At the revTPSS level, fcc cobalt shows a cell volume V (4 atoms) of 41.97 Å³.
At the r2SCAN level, orthorhombic Al3SiTa2 (Fmmm) shows a cell volume V (Z = 4) of 482.4 Å³.
According to HSE06, tetragonal BiH2Sr2 (I4/mmm) has a cell volume V of 234.6 Å³ and a number of atoms in the cell of 10.
According to r2SCAN, cubic H6RuSrZn (F-43m) has a cell volume V (Z = 4) of 351.7 Å³.
According to r2SCAN, tetragonal O8SrTe3 (P4_2/m) has a cell volume V (24 atoms) of 319.9 Å³.
According to MACE-MPA-0 (machine-learned potential), monoclinic BeMnTe2 (Cm) (remark: not the ground state) has a cell volume V (Z = 6) of 661.5 Å³ and a volume per atom of 27.56 Å³.
According to LDA, monoclinic CdMg2Se2Te (Cc) has a cell volume V (24 atoms) of 675.0 Å³.
According to LDA, Ta7Ni (Im-3m) has a cell volume V of 260.9 Å³, a number of formula units Z of 2 and a volume per atom of 16.31 Å³.
At the HSE06 level, 3R-silver indium oxide shows a cell volume V (hexagonal axes) of 177.7 Å³ and a number of atoms in the cell of 12.
According to r2SCAN, cubic PTO (Pm-3m) has a cell volume V (5 atoms) of 61.15 Å³.
At the r2SCAN level, RbSrTaO4 (P21/m) shows a cell volume V (14 atoms) of 297.9 Å³.
According to r2SCAN, monoclinic Cu2IrO5 (C2/c) has a cell volume V (Z = 4) of 330.6 Å³ and a volume per atom of 10.33 Å³.